crystal, space group, system, method, result
grossite Al4CaO7, -, conduction-band electrons, HSE06 + spin-orbit coupling, Seebeck coefficient S at T = 600 K and doping concentration 1e+18 cm⁻³ -475 μV/K; Seebeck coefficient S at T = 600 K and doping concentration 1e+19 cm⁻³ -280 μV/K; Seebeck coefficient S at T = 600 K and doping concentration 1e+20 cm⁻³ -111 μV/K
monticellite (MgCaSiO4), #62, -, an optimally tuned hybrid, theoretical energy gap 8.38 eV
GaSc8S4, #87, -, r²SCAN, volumetric mass density 3.55 g/cm3; signed distance to the hull of all other phases (positive above) 110 meV per atom; cohesive energy E_c 4.94 eV per atom; density of states at the Fermi energy 0.46 per eV per atom
BaY2Si3O10, P21/m, -, r²SCAN, mass-specific isochoric heat capacity at 298 K 0.491 J/(g K)
Cu2InCrO4, P-3m1, -, r2SCAN+U, principal EFG component V_zz at the Cu site -8.35 ×10²¹ V/m²; copper electric field gradient (EFG) asymmetry parameter 0.00; Cu quadrupolar coupling constant C_Q (absolute value) 44.4 MHz; Cu NQR frequency ν_NQR (highest line) 22.2 MHz; principal EFG component V_zz at the In site 3.46 ×10²¹ V/m²; indium electric field gradient (EFG) asymmetry parameter 0.00
Ir2FeSr6O12, #12, -, r2SCAN+U, saturation magnetisation μ_0M_s 0.32 T; electron spin polarisation at ε_F -100 %
Ti4InTe8, #160, -, r2SCAN+rVV10, m_e* 1.00 m0
La2Ni4IrSn3, P-4m2, -, r²SCAN, theoretical electronic band gap E_g with SOC included 0.00 eV